First-principles data

[r2SCAN] tetragonal Fe2 Zn3 [No. 139]: Fe local moment = 2.77 μB
[r2SCAN] Ni2CuAgN [P4/mmm]: Ni local moment = 0.12 μB
[r2SCAN] tetragonal Nb1 Ni8 [No. 139]: Nb local moment = -0.12 μB
[r2SCAN] cubic Fe1 Mg1 Rh2 [No. 225]: Mg local moment = -0.04 μB, Fe local moment = 3.42 μB, Rh local moment = 0.64 μB
[r2SCAN] Na3Sc3PuS8 [R-3m]: Pu local moment = 3.97 μB
[r2SCAN] tetragonal Co2 Fe1 Ti1 [No. 123]: Ti local moment = -0.31 μB, Fe local moment = 3.15 μB, Co local moment = 1.68 μB
[r2SCAN] rhombohedral Am1 Ba2 O6 Sb1 [No. 148]: Am local moment = 5.36 μB
[r2SCAN] Li3CeU2S6 [C2/m]: Ce local moment = 1.08 μB, U local moment = 2.47 μB
[r2SCAN+U] triclinic Cr2 Fe3 Mg1 O24 P6 V1 [No. 1]: V local moment = -1.49 μB
[r2SCAN] hexagonal In3 La10 Sn3 [No. 189]: Sn local moment = -0.04 μB
[r2SCAN+U] trigonal Ni2 O9 Pu1 Sr3 [No. 164]: Ni local moment = 1.43 μB, Pu local moment = 1.48 μB
[r2SCAN+U] orthorhombic Cr2 Mn1 O8 V1 [No. 65]: Mn local moment = -2.44 μB, Cr local moment = 2.07 μB, V local moment = 0.27 μB